r2SCAN predicts that GaMg (Cmcm) has a size of the Ga NMR quadrupolar coupling CQ of 22.4 MHz and a highest zero-field quadrupole resonance frequency of the Ga nuclei of 11.2 MHz.

PBEsol predicts that Bi4Zr4Cd3Zn (I4mm) has a lowest optical phonon frequency at Γ (imaginary shown as negative) of 55.00 cm^-1.

r2SCAN predicts that PuK4O5 (P-1) has a conduction-band effective mass at 6° to the b direction of 18 m_0.

HSE06 gives BaTeS3(001) surface (Pnma) (film 16.5 angstroms in thickness) a calculated direct band gap of 2.917 eV.

r2SCAN gives GaTlSiF6 (P3m1) a formation energy from the elements of -2.74 eV/atom.

r²SCAN+rVV10 gives In5AgS8 (C2) a VBM-referenced center of mass of the occupied S 3p partial DOS of -2.80 eV.

r²SCAN + spin-orbit coupling gives Co2Fe15Y2 (R-3m) a mL(Co) with spins along the c direction of 0.080 μB and an orbital magnetic moment of cobalt with spins along the a axis of 0.080 μB.

r²SCAN+rVV10 predicts that MoW2Se4S2 (P3m1) has a number of electrons in occupied 5d states per W atom of 4.9, a VBM-referenced center of mass of the occupied W 5d partial DOS of -3.52 eV, a number of electrons in occupied 4d states per Mo atom of 5.2, a VBM-referenced center of mass of the occupied Mo 4d partial DOS of -2.95 eV, a number of electrons in occupied 4p states per Se atom of 4.2 and a VBM-referenced center of mass of the occupied Se 4p partial DOS of -3.52 eV.

HSE06 gives RhPdMnO6 (P-31c) a calculated smallest direct gap of 0.95 eV.

r2SCAN predicts that Ga2CoLa5 (Pbam) has a cell volume per atom of 28.9 Å³ per atom.

PBEsol predicts that Pd3Ru3Ge2Si (Amm2) (remark: without LO-TO splitting) has a highest optical phonon frequency at Γ of 424 cm^-1.

r2SCAN predicts that Ga7NiLa2 (P-4m2) has a formation energy from the elements of -0.59 eV/atom.

r²SCAN+U gives CoZnF6 (R-3) a maximum integrated spin magnetization within an atomic sphere of 0.93 μB.

PBEsol predicts that Cu2AlIr3 (P4mm) has a density of states within about 0.2 eV of the Fermi energy of 0.762 states/eV per atom.

r²SCAN + spin-orbit coupling predicts that hole transport in PbB4O7 (Pmn21) has a S at carrier concentration 1e+18 cm⁻³ and T = 600 K of 682 μV/K, a S at carrier concentration 1e+19 cm⁻³ and T = 600 K of 484 μV/K, a S at carrier concentration 1e+20 cm⁻³ and T = 600 K of 290 μV/K and a S at carrier concentration 1e+21 cm⁻³ and T = 600 K of 130 μV/K.

PBEsol predicts that CuAg2BaF8 (I-4) has a density of states within about 0.4 eV of the Fermi energy of 0.285 states/eV per atom, a spin polarization near EF of 24.87 % and a largest on-site spin moment of 0.545 μB.

r2SCAN gives the (10-11) surface of Ni3AuSi6 (R-3m) (ending in half a plane of Ni over Si, Si, Si, Ni and Au) a mean of the two principal surface stresses (tension positive) of 0.0 N/m.

MACE-MPA-0 (machine-learned potential) gives GaRu2La2 (C2/c) a bulk modulus B0 of 87 GPa.

r2SCAN gives C8H22MnSi2 (P-1) a MFA critical temperature Tc of 916 K, a Curie–Weiss temperature of -906 K, a spin-wave bandwidth of 100 meV, a fastest spin-wave speed of 42 km s⁻¹ and a lowest magnon velocity of 0.10 km s⁻¹.

SCAN+rVV10 gives K4SiGeSb4 (I222) an electron effective mass of 0.73 m_0.

LDA gives Mo3Nb2Ti (Cmmm) a density of states within about 0.2 eV of the Fermi energy of 1.062 states/eV per atom.

r²SCAN+U gives UK2I2Br4 (C2/m) an effective mass of holes at 18° to the bc-plane normal of 7.4 m_0, a m* of holes at 18° from the c-axis of 14 m_0 and a hole effective mass along b of 17 m_0.

r²SCAN+U gives UB4O8 (C2/c) a U magnetic moment of 1.74 μB.

HSE06 predicts that PbPdYb(10-10) surface (P-62m) (film 20.3 angstroms in thickness) (remark: doubtful: it includes the strain energy of another functional's geometry) has an E_surf of 0.86 J m-2.